* rhombohedral Li2TaBiO6 (lithium tantalum bismuth oxide) (No. 146), +1.5% biaxial strain in the (0001) plane: BLYP calculated minimum direct band gap 1.830 eV
* V2Mn (I4/mmm): r2SCAN Mn NQCC (absolute value) 8.89 MHz, highest zero-field quadrupole resonance frequency of the Mn nuclei 2.67 MHz
* monoclinic Tl2NiCo3F12 (thallium nickel cobalt fluoride) (No. 12): r2SCAN+U total magnetic moment per atom 0.17 μ_B/atom
* tetragonal AlZrSbO6 (No. 102), hole-type charge carriers: r2SCAN+SOC thermoelectric power at 300 K and a carrier density of 1e+18 cm⁻³ 565 μV/K, thermoelectric power at 300 K and a carrier density of 1e+19 cm⁻³ 368 μV/K, thermoelectric power at 300 K and a carrier density of 1e+20 cm⁻³ 181 μV/K, thermoelectric power at 300 K and a carrier density of 1e+21 cm⁻³ 51 μV/K